Simulation summary

Compound & Symmetry & Theory & Unit cell volume (Z = 4) [Å³] \\
\hline
TlRhTeBr2 & C2/m & r2SCAN+rVV10 & 547.0 \\